First-principles data

monoclinic Cs5F4Cl (space group C2/m)
functional: DFT (PBEsol)
unit cell volume: 582.2 Å³
number of formula units Z: 2

orthorhombic TiIr (space group Cmcm)
functional: DFT (r2SCAN)
unit cell volume (16 atoms): 237.9 Å³
volume per atom: 14.87 Å³